CrPt8 (space group I4/mmm) by DFT-r2SCAN -> colour CIELAB (L*) 87, colour CIELAB (a*) 0.00, colour CIELAB (b*) 4, colour CIELAB (C*) 4
ULa$_{2}$Na$_{3}$Te$_{6}$ (space group C2/m) by r2SCAN+rVV10 -> theoretical band gap 0.6 eV
IrCdRbH$_{6}$ (space group F$\bar{4}$3m) by BLYP+D3(BJ)+SOC -> lowest optical phonon at the zone centre (negative if imaginary) -31.76 cm⁻¹
SnCuH$_{2}$F$_{8}$ (space group P$\bar{1}$) by r2SCAN+rVV10 -> effective density of valence states at 300 K 2e+21 per cm³, distance to the next valence band of its spin 0.72 eV, distance to the valence top of the other spin 0.77 eV
R3c LiNbO$_{3}$(11$\bar{2}$0) with a P4$_{2}$/mnm GeO$_{2}$(100) overlayer by r2SCAN+rVV10 with HSE06 band edges -> valence offset (film less substrate) 0.894 eV, conduction offset (film less substrate) -0.392 eV
Ti$_{2}$Y$_{2}$O$_{7}$ (space group C2/m) by DFT-r2SCAN -> net moment 0.0 μB per atom
AuCuZn2 (space group Pmmn), (100) surface, 8.8 Å film by r2SCAN+D3(BJ)-ATM -> work function 4.8 eV
SnZnY$_{2}$ (space group P2$_{1}$/m) by DFT-r2SCAN -> magnon bandwidth 247 meV
F$\bar{4}$3m AlSb(100)/P4/nmm BiOI(001) junction by r2SCAN+rVV10 -> work of separation 0.187 J/m², shortest distance across 3.63 Å, interface dipole 0.253 eV
SnK$_{2}$H$_{6}$ (space group P$\bar{3}$m1) by DFT (LDA) (remark: without LO-TO splitting) -> top optical phonon 1569 cm⁻¹
AlIn$_{6}$Mg$_{12}$ (space group R$\bar{3}$) by DFT-r2SCAN -> quadrupole coupling size (Al) 9.48 MHz, highest NQR line (Al) 2.84 MHz
SnAl$_{2}$Ag$_{9}$ (space group P4/mmm), neutral $\mathrm{Va_{Ag}}$ (site 2 of 4), supercell of 24 atoms by DFT-HSE06 -> density of states within about 0.4 eV of the Fermi level 0.274 states/eV per atom